Calculated properties

r2SCAN meta-GGA predicts that Fe2MnCrN in P4/mmm has a size of the Mn NMR quadrupolar coupling CQ of 20.5 MHz, a highest nuclear quadrupole resonance frequency of manganese of 6.14 MHz, an electric field gradient (EFG) Vzz at iron nuclei of 4.58 ×10²¹ V/m², a ηQ(Fe) of 0.80, an electric field gradient (EFG) Vzz at nitrogen nuclei of -1.93 ×10²¹ V/m² and a ηQ(N) of 0.00.
HSE06 hybrid DFT gives IrV in P4/mmm (on the lattice of VNi) a lowest zone-center optical phonon frequency (negative if imaginary) of 248.4 cm^-1.
r2SCAN+rVV10 gives AgSb2Se4 in C2/m a single-crystal elastic constant C46 of -0.8 GPa.
r2SCAN with spin–orbit coupling predicts that p-type transport in W2CuNdO8 in P-1 (remark: The undoped crystal's own electrons and holes change the coefficient by 10 μV/K or more up to 10¹⁸ per cm³ at 900 K, and the second set's often at heavier doping and lower temperature too. Those values hang on the gap, and on giving electrons and holes the same relaxation time. r2SCAN usually makes a gap too narrow. In the DFT code and without spin-orbit coupling, HSE06 gives these bands a gap of 2.52 eV) has a maximum S²σ/τ at 300 K of 6.9 ×10¹⁰ W/(m K² s), a maximum S²σ/τ at 600 K of 9.3 ×10¹⁰ W/(m K² s) and a maximum S²σ/τ at 900 K of 8.5 ×10¹⁰ W/(m K² s).
r2SCAN+rVV10 with HSE06 band edges gives the point defect Sn_Se in Sn3TeSe8 in R-3m (site 18h at 0.16 0.84 0.08, in the growth that favours it most) a formation energy E_f of the defect with charge +4 for a Fermi level at the top of the valence band of 2.04 eV, a formation energy E_f of the defect with charge +3 for a Fermi level at the top of the valence band of 1.41 eV and a formation energy E_f of the defect with charge +1 for a Fermi level at the top of the valence band of 1.84 eV.
r2SCAN+rVV10 gives amorphous Si74Zr16B10 oxide (remark: a learned potential made the glass) a harmonic phonon specific heat at 500 K of 0.860 J/(g K) and a harmonic phonon specific heat at 600 K of 0.915 J/(g K).
r2SCAN+rVV10 predicts that C12H14Cu3N16O6 in P-1 has an O–H nearest-neighbor distance of 0.98 Å, a C–H nearest-neighbor distance of 1.08 Å, a closest N–N contact distance of 1.15 Å, a C–O nearest-neighbor distance of 1.24 Å, a C–N nearest-neighbor distance of 1.33 Å and a Cu–O nearest-neighbor distance of 1.95 Å.
HSE06 hybrid DFT gives Co3NiMgO8 in R-3m a calculated minimum direct energy gap of 2.10 eV.
r2SCAN+rVV10 predicts that C24H30N4O6P2 in P-1 has a single-crystal elastic constant C24 of 8.7 GPa, a single-crystal elastic constant C25 of 6.9 GPa, a single-crystal elastic constant C26 of 13.6 GPa, a single-crystal elastic constant C34 of 0.2 GPa, a single-crystal elastic constant C35 of 4.0 GPa and a single-crystal elastic constant C36 of 3.4 GPa.
r2SCAN+rVV10 gives AlSe2 in C2/m a calculated minimum direct energy gap of 1.29 eV.
r2SCAN with the coupling to phonons gives Ca2LaRh in Pnma (spin-orbit: if heavy) a γ (r2SCAN, with SOC correction if any) of 5.91 mJ/(mol K²).
r2SCAN+rVV10 gives TaTl2Na3Se6 in C2/m an interband part of Im ε(ω) at a photon energy of 0.5 eV of 66, an interband part of Im ε(ω) at a photon energy of 0.75 eV of 14, an interband part of Im ε(ω) at a photon energy of 1 eV of 4.9, an interband part of Im ε(ω) at a photon energy of 1.25 eV of 4.6, an interband part of Im ε(ω) at a photon energy of 1.5 eV of 5.8 and an interband part of Im ε(ω) at a photon energy of 2 eV of 4.0.
r2SCAN meta-GGA gives northupite (Na3MgC2O6Cl) a highest LO frequency of the IR-active modes of 1536 cm^-1.
r2SCAN meta-GGA predicts that VNpPaO6 in P-31c has a volume magnetization μ0M of 0.47 T.
r2SCAN meta-GGA gives the (111) facet of bismuth iridate pyrochlore a surface energy γ of 1.16 J m⁻².
r2SCAN meta-GGA gives Ta4AlSi in I422 an Al–Si nearest-neighbor distance of 2.54 Å and a Ta–Al nearest-neighbor distance of 2.67 Å.